DFT results

| formula | functional | remark | vibrational entropy at 300 K [k_B per atom] | zero point energy EZP [meV per atom] |
|---|---|---|---|---|
| non-crystalline NbLaOx (Nb:La = 71:29) | r2SCAN+rVV10 | a learned potential made the glass | 2.53 | 67.6 |
| non-crystalline Si–S (24 at.% Si and 76 at.% S) | r2SCAN+rVV10 | a learned potential made the glass | 3.32 | 52.8 |
| non-crystalline Zr-Hf-La-O-N (cation ratio Zr:Hf:La = 50:30:20, N/(N+O) = 0.15) | r2SCAN+rVV10 | a learned potential made the glass | 2.50 | 64.3 |
| non-crystalline Ga–Ge–Te–Se (30 at.% Ga, 25 at.% Ge, 12 at.% Te and 33 at.% Se) | r2SCAN+rVV10 | a learned potential made the glass | 4.65 | 27.3 |
| non-crystalline ZrTiBiOx (Zr:Ti:Bi = 50:36:14) | r2SCAN+rVV10 | a learned potential made the glass | 2.32 | 68.3 |
| non-crystalline TaAlGeOx (Ta:Al:Ge = 51:26:23) | r2SCAN+rVV10 | a learned potential made the glass | 2.25 | 77.8 |
| non-crystalline SiKGeOx (Si:K:Ge = 50:30:20) | r2SCAN+rVV10 | a learned potential made the glass; the cells have voids | 2.32 | 85.8 |
| amorphous In39Sn38Ga23 oxide | r2SCAN+rVV10 | a learned potential made the glass | 2.48 | 66.2 |
| an amorphous solid of 62.5% Al2O3, 37.5% P2O5 by moles | r2SCAN+rVV10 | a learned potential made the glass | 1.68 | 100 |
| non-crystalline Hf-Y-Si-O-N (cation ratio Hf:Y:Si = 50:39:11, N/(N+O) = 0.13) | r2SCAN+rVV10 | a learned potential made the glass | 2.43 | 68.7 |
| amorphous In76Si13Sn6W5 oxide | r2SCAN+rVV10 | a learned potential made the glass | 2.54 | 68.0 |
| non-crystalline Ge–Te–Se (11 at.% Ge, 8 at.% Te and 81 at.% Se) | r2SCAN+rVV10 | a learned potential made the glass | 5.27 | 24.9 |
| non-crystalline Ni–N (83 at.% Ni and 17 at.% N) | r²SCAN | a learned potential made the glass; some cells are partly ordered | 3.40 | 45.4 |
| amorphous Hf83Si17 oxide | r2SCAN+rVV10 | a learned potential made the glass | 2.32 | 73.7 |
| a-Mo–Ni–Co–B (55 at.% Mo, 17 at.% Ni, 11 at.% Co and 17 at.% B) | r²SCAN | a learned potential made the glass | 3.36 | 44.1 |
| non-crystalline ZnSnAlInOx (Zn:Sn:Al:In = 40:23:21:16) | r2SCAN+rVV10 | a learned potential made the glass | 2.41 | 68.0 |